Simulation summary

* TiWN (Imma): PET-MAD-S 1.6 (machine-learned potential) heat of formation -0.84 eV atom⁻¹